Calculations on La3Te2S (space group C2/m, no. 12) with r2SCAN+rVV10 yield a dip position in the reflection spectrum of 570 nm and a R_min at the reflectivity dip of 16 %. With r²SCAN, we obtain for NiRhSn4 (space group I4/mcm, no. 140) a dip position in the reflection spectrum of 490 nm and a R_min at the reflectivity dip of 51 %. Calculations on HfNbGaC (space group P-3m1) with r²SCAN yield a dip position in the reflection spectrum of 520 nm and a R_min at the reflectivity dip of 48 %. With r²SCAN, we obtain for Ag5(SeO4)F2 (space group Amm2, no. 38) a dip position in the reflection spectrum of 610 nm and a R_min at the reflectivity dip of 4 %. With r²SCAN, we obtain for Mg2Pd3Si2 (space group R3m, no. 160) a dip position in the reflection spectrum of 440 nm and a R_min at the reflectivity dip of 19 %. Calculations on Y6Pd5Ga (space group Cmmm) with r²SCAN yield a dip position in the reflection spectrum of 420 nm and a R_min at the reflectivity dip of 28 %. Calculations on Sc6PtP2Se3 (space group C2/m, no. 12) with r²SCAN yield a dip position in the reflection spectrum of 550 nm and a R_min at the reflectivity dip of 26 %. Calculations on CaPd4AuSn2 (space group R-3m, no. 166) with r²SCAN yield a dip position in the reflection spectrum of 480 nm and a R_min at the reflectivity dip of 38 %. With r²SCAN, we obtain for Fe5Si (space group P-3m1, no. 164) a dip position in the reflection spectrum of 400 nm and a R_min at the reflectivity dip of 46 %. Calculations on RhGaGe (space group F-43m, no. 216) with r²SCAN yield a dip position in the reflection spectrum of 570 nm and a R_min at the reflectivity dip of 43 %. Calculations on SrCaMg2In2 (space group P-3m1, no. 164) with r²SCAN yield a dip position in the reflection spectrum of 490 nm and a R_min at the reflectivity dip of 49 %. Calculations on RhCu3Al6 (space group Pnnm) with r²SCAN yield a dip position in the reflection spectrum of 660 nm and a R_min at the reflectivity dip of 54 %. With r²SCAN, we obtain for SrLa4In5 (space group P4/mmm, no. 123) a dip position in the reflection spectrum of 660 nm and a R_min at the reflectivity dip of 59 %. With r2SCAN+rVV10, we obtain for Ta2CTeS (space group P3m1, no. 156) a dip position in the reflection spectrum of 460 nm and a R_min at the reflectivity dip of 32 %. Calculations on CaCuSb2 (space group P4/nmm, no. 129) with r²SCAN yield a dip position in the reflection spectrum of 470 nm and a R_min at the reflectivity dip of 20 %. Calculations on TiCoPtIn (space group F-43m, no. 216) with r²SCAN yield a dip position in the reflection spectrum of 510 nm and a R_min at the reflectivity dip of 48 %. Calculations on YSc2Pd4In (space group R-3m, no. 166) with r²SCAN yield a dip position in the reflection spectrum of 430 nm and a R_min at the reflectivity dip of 28 %. With r²SCAN, we obtain for CrCoRu2 (space group P4/mmm) a dip position in the reflection spectrum of 480 nm and a R_min at the reflectivity dip of 64 %. Calculations on BaMg2CoH8 (space group P-3m1, no. 164) with r²SCAN yield a dip position in the reflection spectrum of 520 nm and a R_min at the reflectivity dip of 4 %. With r²SCAN, we obtain for Ni4AuZn5 (space group P4/mmm, no. 123) a dip position in the reflection spectrum of 420 nm and a R_min at the reflectivity dip of 37 %. With r²SCAN, we obtain for MgMoB4 (space group P6/mmm) a dip position in the reflection spectrum of 570 nm and a R_min at the reflectivity dip of 45 %. With r²SCAN, we obtain for ScTiP (space group P4/nmm, no. 129) a dip position in the reflection spectrum of 440 nm and a R_min at the reflectivity dip of 40 %. Calculations on V3MoRu (space group C2/m, no. 12) with r²SCAN yield a dip position in the reflection spectrum of 540 nm and a R_min at the reflectivity dip of 60 %. With r²SCAN, we obtain for TiMnRhIr (space group F-43m, no. 216) a dip position in the reflection spectrum of 610 nm and a R_min at the reflectivity dip of 50 %. Calculations on ScMgZn2 (space group Fm-3m, no. 225) with r²SCAN yield a dip position in the reflection spectrum of 520 nm and a R_min at the reflectivity dip of 41 %. With r²SCAN, we obtain for PdAgAuIn (space group F-43m) a dip position in the reflection spectrum of 430 nm and a R_min at the reflectivity dip of 28 %. Calculations on Ba4RhGa3 (space group Pmm2, no. 25) with r²SCAN yield a dip position in the reflection spectrum of 480 nm and a R_min at the reflectivity dip of 46 %. Calculations on La2AlGe3 (space group Pmm2, no. 25) with r²SCAN yield a dip position in the reflection spectrum of 410 nm and a R_min at the reflectivity dip of 43 %. With r²SCAN, we obtain for ZrNiZn4 (space group Pmma, no. 51) a dip position in the reflection spectrum of 570 nm and a R_min at the reflectivity dip of 49 %. Calculations on Tc8N (space group P-3m1, no. 164) with r²SCAN yield a dip position in the reflection spectrum of 570 nm and a R_min at the reflectivity dip of 59 %. Calculations on SrCaRuO4 (space group I4mm) with r²SCAN yield a dip position in the reflection spectrum of 400 nm and a R_min at the reflectivity dip of 15 %. Calculations on CaAl3Ge (space group I4mm, no. 107) with r²SCAN yield a dip position in the reflection spectrum of 690 nm and a R_min at the reflectivity dip of 53 %.